DFT results

According to r2SCAN, CuCs2F5 [P4/mmm, no. 123] has an abs(C_Q) for Cu of 49.3 MHz and a frequency of the uppermost Cu NQR line of 24.6 MHz.